Computed values

HSE12s predicts that wolframite-type ScTaO4 ((010) plane strained biaxially by +1.5%) has a volume of 11.7 Å³/atom.
r²SCAN predicts that Fe3PtAs8 (P2/m) has a volume of 16.4 Å³/atom.